First-principles data

Calculations on ZnAu2Hf (P6_3/mmc, no. 194) with r2SCAN meta-GGA yield a permittivity at 633 nm (ε1) of 8.6 and a permittivity at 633 nm (ε2) of 13.